Q: What does r2SCAN give for Cs2RbCa2F7 in I4/mmm?
A: The average net Bader charge per Cs atom is 0.90 e, the average net Bader charge per Rb atom is 0.91 e, the average net Bader charge per Ca atom is 1.66 e and the average net Bader charge per F atom is -0.86 e.

Task: estimate the r²SCAN+U result for tetragonal CrNbO$_4$ in I-4m2, No. 119.
Answer: average net Bader charge per Cr atom 1.91 e, average net Bader charge per Nb atom 2.90 e and average net Bader charge per O atom -1.20 e

Q: What does r²SCAN+rVV10 give for CsRbK2OI2 in I4mm?
A: The average net Bader charge per Cs atom is 0.76 e, the average net Bader charge per Rb atom is 0.80 e, the average net Bader charge per K atom is 0.79 e, the average net Bader charge per O atom is -1.50 e and the average net Bader charge per I atom is -0.82 e.

Q: What does r2SCAN give for orthorhombic ScTiIn in Cmcm, No. 63?
A: The average net Bader charge per Sc atom is 1.30 e, the average net Bader charge per Ti atom is 0.36 e and the average net Bader charge per In atom is -1.66 e.

Task: estimate the r²SCAN+U result for monoclinic Cs$_2$NpBr$_4$F$_2$ in C2/m, No. 12.
Answer: average net Bader charge per Cs atom 0.88 e, average net Bader charge per Np atom 2.43 e, average net Bader charge per Br atom -0.69 e and average net Bader charge per F atom -0.72 e

Task: estimate the r2SCAN result for orthorhombic LaYGe$_2$ in Amm2, No. 38.
Answer: average net Bader charge per La atom 1.27 e, average net Bader charge per Y atom 1.53 e and average net Bader charge per Ge atom -1.40 e

Q: What does r2SCAN give for rhombohedral MgPo(BO$_3$)$_2$ in R-3, No. 148?
A: The average net Bader charge per Mg atom is 1.78 e, the average net Bader charge per B atom is 2.41 e, the average net Bader charge per Po atom is 2.53 e and the average net Bader charge per O atom is -1.52 e.

Q: What does r2SCAN give for monoclinic Mg$_2$Au$_6$Sn in C2/m, No. 12?
A: The average net Bader charge per Mg atom is 1.65 e, the average net Bader charge per Au atom is -0.63 e and the average net Bader charge per Sn atom is 0.45 e.

Task: estimate the r2SCAN result for orthorhombic Y$_2$RhSbO$_7$ in Imma, No. 74.
Answer: average net Bader charge per Y atom 2.27 e, average net Bader charge per Rh atom 1.39 e, average net Bader charge per Sb atom 3.05 e and average net Bader charge per O atom -1.28 e

Q: What does r2SCAN give for triclinic Li$_6$Rh$_2$O$_7$ in P-1, No. 2?
A: The average net Bader charge per Li atom is 0.90 e, the average net Bader charge per Rh atom is 1.57 e and the average net Bader charge per O atom is -1.22 e.

Q: What does r2SCAN give for Y2ScGaO in P4/mmm?
A: The average net Bader charge per Y atom is 1.36 e, the average net Bader charge per Sc atom is 1.21 e, the average net Bader charge per Ga atom is -2.32 e and the average net Bader charge per O atom is -1.61 e.

Q: What does r2SCAN give for orthorhombic Ag$_2$SbAsSe$_4$ in Imma, No. 74?
A: The average net Bader charge per Ag atom is 0.40 e, the average net Bader charge per Sb atom is 1.00 e, the average net Bader charge per As atom is 0.60 e and the average net Bader charge per Se atom is -0.60 e.

Task: estimate the r2SCAN result for Ce6PuCoSn2 in Fm-3m.
Answer: average net Bader charge per Ce atom 0.89 e, average net Bader charge per Pu atom -0.85 e, average net Bader charge per Co atom -1.38 e and average net Bader charge per Sn atom -1.56 e

Task: estimate the r2SCAN result for orthorhombic Nb$_{14}$WAu in Cmmm, No. 65.
Answer: average net Bader charge per Nb atom 0.17 e, average net Bader charge per W atom -0.83 e and average net Bader charge per Au atom -1.57 e

Task: estimate the r2SCAN result for orthorhombic Sr$_2$Ir$_2$In in Immm, No. 71.
Answer: average net Bader charge per Sr atom 1.32 e, average net Bader charge per Ir atom -1.38 e and average net Bader charge per In atom 0.12 e

Task: estimate the r2SCAN result for trigonal CsPaV$_2$O$_8$ in P-3m1, No. 164.
Answer: average net Bader charge per Cs atom 0.92 e, average net Bader charge per Pa atom 3.09 e, average net Bader charge per V atom 2.27 e and average net Bader charge per O atom -1.07 e